First-principles data

1. YScCS (space group P6<sub>3</sub>mc): r²SCAN+rVV10+SOC unit-cell volume (8 atoms) 137.0 Å³
2. chalcopyrite silver indium diselenide (space group I-42d): HSE06+D3 unit-cell volume (Z = 4) 430.4 Å³
3. MgCuSn<sub>2</sub>As<sub>4</sub> (space group I-4): r²SCAN+rVV10 unit-cell volume 407.0 Å³, number of atoms in the cell 16, volume per atom 25.44 Å³
4. Cd<sub>5</sub>Ag (space group P-6m2): r²SCAN+rVV10 unit-cell volume 119.7 Å³, number of atoms in the cell 6, volume per atom 19.94 Å³